{"formula": "Mo₃PtSe₃STe₄", "sg": "No. 8", "xc": "HSE06 hybrid DFT", "remark": "doubtful: it includes the strain energy of another functional's geometry", "ΔH_mix relative to Mo₃PtS₄Te₄ (R3m) and Mo₃PtSe₄Te₄ (R3m) [meV atom⁻¹]": 2.584}